| crystal | symmetry | functional | remark | result |
|---|---|---|---|---|
| Sr2MgN2 | I4/mmm, no. 139 | r2SCAN meta-GGA | - | volume of the conventional unit cell 201.9 Å³; number of atoms in the cell 10 |
| Pb3SnS2Se2 | Cmmm, no. 65 | r2SCAN+SOC | - | cell volume V 437.7 Å³; number of formula units Z 2; volume per atom 27.36 Å³ |
| InAlN2 | Pna2_1, no. 33 | r2SCAN meta-GGA | - | cell volume V 203.5 Å³; number of formula units Z 4; volume per atom 12.72 Å³ |
| BaSrBi2O2Te3 | Cm, no. 8 | DFT (PBEsol) | - | cell volume 513.1 Å³; number of atoms in the cell 18 |
| Ca2Rh3Pt | R-3m | r2SCAN-L | - | cell volume (hexagonal axes) 326.5 Å³; number of formula units Z 3; volume per atom 18.14 Å³ |
| ThGa | Pnma, no. 62 | PET-OMat-S (machine-learned potential) | - | cell volume V (Z = 8) 414.0 Å³; volume per atom 25.87 Å³ |
| Al7P4Sb3 | R3, no. 146 | r2SCAN+SOC | - | unit-cell volume (hexagonal axes) 1006 Å³; number of formula units Z 3 |
| BaAl4 | I4/mmm, no. 139 | DFT (PBE) | - | volume of the unit cell 238.4 Å³; number of formula units Z 2; volume per atom 23.84 Å³ |
| chalcopyrite silver aluminum selenide | - | DFT (PBEsol) | - | volume of the conventional unit cell 383.5 Å³; number of atoms in the cell 16 |
| GeNb2C2Sn | I-4m2, no. 119 | PET-MAD-S 1.6 (machine-learned potential) | doubtful: it relaxed to a cell whose proportions differ from the given one's by over 8% | volume of the conventional unit cell (12 atoms) 214.4 Å³; volume per atom 17.87 Å³ |
| PtAuPb2 | R-3m, no. 166 | DFT (PBEsol) | - | conventional cell volume (hexagonal axes) 282.9 Å³; number of formula units Z 3 |
| β-Sn-type indium antimonide | - | DFT (PBE) | - | unit-cell volume (4 atoms) 115.4 Å³ |
| Hf3Ta2V2O13 | C2/m | DFT (PBE) | - | cell volume 522.0 Å³; number of atoms in the cell 40 |
| Li6LaAs3 | P1, no. 1 | r2SCAN meta-GGA | - | cell volume (Z = 2) 360.2 Å³ |
| K2Na2MgZn3P4 | Fmm2, no. 42 | MACE-MPA-0 (machine-learned potential) | - | unit-cell volume (48 atoms) 1059 Å³ |
| SrCa2MgAu4 | R-3m, no. 166 | PET-OMAD-S (machine-learned potential) | - | conventional cell volume (hexagonal axes, Z = 3) 540.9 Å³ |
| YCd2PO6 | R-3 | HISS | - | conventional cell volume (hexagonal axes) 329.5 Å³; number of formula units Z 3 |
| B5N3PAs | Imm2, no. 44 | PET-OMAD-S (machine-learned potential) | - | conventional cell volume 165.0 Å³; number of atoms in the cell 20 |
| TiAu4 | I4/m, no. 87 | DFT (PBEsol) | - | volume of the conventional unit cell (Z = 2) 167.2 Å³; volume per atom 16.72 Å³ |
| Ag2Cu7 | R-3 | DFT (PBEsol) | - | unit cell volume (hexagonal axes, Z = 3) 341.1 Å³ |
| Th2Fe2In | I4/mmm, no. 139 | r2SCAN meta-GGA | - | cell volume 234.4 Å³; number of formula units Z 2 |
| CaEuNH | R-3m | r2SCAN meta-GGA | - | unit cell volume (hexagonal axes, 24 atoms) 396.2 Å³ |
| YTiTaO6 | P42nm | PET-OMat-S (machine-learned potential) | - | cell volume V (18 atoms) 224.0 Å³ |
| PbZnO2 | P4/nmm | DFT (PBEsol) | - | conventional cell volume (8 atoms) 141.4 Å³; volume per atom 17.67 Å³ |
| Al3As2Sb | P3m1, no. 156 | MACE-MPA-0 (machine-learned potential) | - | unit cell volume 151.4 Å³; number of formula units Z 1 |
| V2TaC2 | C2/c, no. 15 | MACE-MPA-0 (machine-learned potential) | - | unit cell volume (Z = 4) 221.9 Å³ |
| Th5Sb4 | P6_3/mcm, no. 193 | r2SCAN+rVV10 | - | conventional cell volume 523.1 Å³; number of formula units Z 2; volume per atom 29.06 Å³ |
| 2H-aluminum nitride | - | MACE-MPA-0 (machine-learned potential) | - | cell volume V (4 atoms) 42.71 Å³ |
| GeVO4 | I4_1md, no. 109 | r2SCAN+rVV10 | - | cell volume V (24 atoms) 227.8 Å³ |
| Ti4CrTe2 | I4/mcm, no. 140 | r2SCAN meta-GGA | - | conventional cell volume 531.2 Å³; number of atoms in the cell 28 |
| rock-salt thallium chloride | - | r2SCAN+rVV10 | - | volume of the unit cell (8 atoms) 257.6 Å³ |
| IrSnSe4 | C2/m | r2SCAN+D3(BJ) | - | unit cell volume (12 atoms) 277.4 Å³ |